Crystal & Space group & Method & Result \\
\hline
Ti3CuC & Cmcm & r2SCAN & cell volume (20 atoms) 270.8 Å³; volume per atom 13.54 Å³ \\
Ni5In2 & Cccm & r2SCAN & cell volume (Z = 4) 371.5 Å³ \\
Ba4RhAsBrCl & P2/m & optB86b-vdW & cell volume (Z = 1) 279.3 Å³ \\
La3Cu & Pnma & PET-OMat-S (machine-learned potential) & cell volume 498.6 Å³; number of formula units Z 4 \\